DFT results

1. rock-salt lanthanum phosphide (space group Fm-3m, cubic), +0.75% uniaxial strain along [001]: PBE+D3 density of states within about 0.2 eV of the Fermi energy 0.091 states/eV per atom, total energy per atom referenced to zero strain 0.676 meV atom⁻¹, uniaxial normal stress (compression negative) 1.179 GPa
2. gallium phosphide, -2.4% biaxial strain in the (001) plane: PBEsol polycrystalline Poisson's ratio ν (Hill average) 0.265, longitudinal wave velocity of the polycrystalline aggregate 6.256 km/s, isotropic aggregate VS 3.537 km/s, Debye characteristic temperature from elastic data 434.8 K [observed: unstrained GaP (F-43m): Poisson's ratio = 0.31 (single crystal), longitudinal speed of sound = 6.32 km/s (298 K), transverse speed of sound = 3.75 km/s; unstrained GaP (zincblende, F-43m): Debye temperature = 450 K (0 K)]
3. Fe3Cl8 (space group P-3m1, trigonal): r²SCAN+rVV10 (remark: the magnetic order is undecided) total magnetic moment per atom 0.00 μ_B/atom
4. Rh2FeGa (space group I4/mmm): r2SCAN largest site-resolved magnetic moment 3.41 Bohr magnetons, magnetic polarization J 0.98 T, absolute value of the spin polarization at EF 49 %, energy of the lowest non-ferromagnetic order relative to the ferromagnetic state 41 meV per magnetic atom
5. PbNbS2 (space group P63/mmc, hexagonal): r²SCAN+rVV10 cell volume per atom 21.7 Å³ per atom
6. RaBaSn2O6 (space group P-6m2, hexagonal): r2SCAN calculated density 7.74 g/cm3, energy above the convex hull of competing phases 16 meV atom⁻¹, cohesive energy (E_coh) 5.10 eV/atom
7. CrMnPt6 (space group Fm-3m, cubic): PBE cell volume per atom 15.1 Å³ per atom
8. HfTe2Se3 (space group Cmcm, orthorhombic): r2SCAN calculated density 5.99 g/cm3, energy above the convex hull of competing phases 55 meV atom⁻¹, cohesive energy (E_coh) 3.81 eV/atom, DOS at the Fermi level 0.06 per eV per atom
9. YbPtIn (space group Pnma, orthorhombic): PBE enthalpy of formation -0.88 eV/atom
10. ScGa2AlN4 (space group Cmmm, orthorhombic): PBEsol theoretical min. direct gap 0.490 eV
11. NaHoTi2O6 (space group Pbcm, orthorhombic): r2SCAN εs 51.8
12. Li2Ag7Al3 (space group I4/mmm, tetragonal): r2SCAN theoretical bandgap 0.00 eV
13. NaBi3O4I2 (space group Amm2): HSE06 cell volume per atom 21.5 Å³ per atom
14. LiGeBO4 (space group P63, hexagonal): r²SCAN+rVV10 theoretical smallest direct band-gap energy Eg,dir 5.09 eV
15. PbSe (space group Cmcm): r²SCAN+rVV10 layer exfoliation energy 28.9 meV/Å^2, exfoliation energy E_exf (dispersion term omitted) 12.4 meV/Å^2
16. Mg2Zn2Mo5N9 (space group P3m1): r2SCAN cell volume per atom 9.8 Å³ per atom
17. LaLuSeS2 (space group Cmc21): HSE06 theoretical smallest direct band-gap energy Eg,dir 1.91 eV
18. berndtite (tin disulfide) (space group P-3m1, trigonal), nanosheet, 1 layer: r²SCAN+D3(BJ) (remark: doubtful: it includes the strain energy of another functional's geometry) energy of cleavage 0.27 J/m²
19. KCr3S5 (space group C2/m, monoclinic), transition: Curie: r²SCAN fit to orders Weiss temperature θ from a fit to spin-configuration energies -34 K
20. LiGaP2S6 (space group P312, trigonal): optB86b-vdW calculated density 2.75 g/cm3, energy above the convex hull of competing phases 2 meV atom⁻¹
21. CuSiO3 (space group Pmma): r²SCAN+rVV10 bulk elastic modulus 62 GPa
22. NaLiCu2O4 (space group P-1): r2SCAN high-frequency dielectric constant 5.63, frequency of the lowest-lying optical mode 130 cm^-1, top of the phonon spectrum at Γ with the LO–TO correction applied 726 cm^-1, vibrational frequency of lithium moving in phase with its own copies 261 cm^-1
23. lithium tungstate (space group R-3, rhombohedral): DD-r²SCANH with spin-orbit coupling lowest direct band-to-band transition energy minus band gap in DD-r2SCANH 0.02 eV
24. Pb2DyTaO6 (space group R3, rhombohedral): PBEsol, at 0 K, by one route spontaneous polarization 57.8 μC/cm2
25. BaLu2Te4 (space group Pnma, orthorhombic): HSE06 theoretical bandgap 1.33 eV
26. RuNiAl2 (space group Fm-3m, cubic): PBEsol (remark: without LO-TO splitting) highest-frequency Γ mode without LO–TO splitting 348 cm^-1
27. ordered In0.5Ga0.5N (space group P-4m2, tetragonal): PBEsol lowest zone-centre optic mode frequency (negative when imaginary) 146.1 cm^-1, direction-averaged lattice contribution to the thermal conductivity at room temperature 93.94 W/(m·K), phonon thermal conductivity perpendicular to the c-axis at room temperature 102.9 W/(m·K), c-axis lattice thermal conductivity at room temperature 76.06 W/(m·K), direction-averaged lattice contribution to the thermal conductivity at room temperature with every element isotopically pure 100.8 W/(m·K)
28. CePt2Al3 (space group P6/mmm, hexagonal): r2SCAN cell volume per atom 18.1 Å³ per atom
29. Sc2CI2 (space group P-3m1, trigonal): HSE06 theoretical bandgap 0.74 eV
30. rock-salt CaS (space group Fm-3m), +1.6% biaxial strain in the (111) plane: PBE+D3 total energy per atom referenced to zero strain 3.860 meV atom⁻¹, avg. in-plane stress (+ = tension) 1.723 GPa
31. B1 hafnium nitride, +2.4% biaxial strain in the (110) plane, other dimensions held: PET-MAD-S 1.6 (machine-learned potential) total energy per atom referenced to zero strain 21.43 meV atom⁻¹, avg. in-plane stress (+ = tension) 11.64 GPa
32. Hf2ZnN (space group Cmcm, orthorhombic): r2SCAN enthalpy of formation -1.09 eV/atom